Calculated properties

KBaHgBi [F-43m] by PET-MAD-S 1.6 (machine-learned potential) -> volume 37.7 Å³/atom
ordered Ba₀.₅Ca₀.₅HOAt [No. 8] by DFT (r2SCAN) -> formation energy -2.02 eV/atom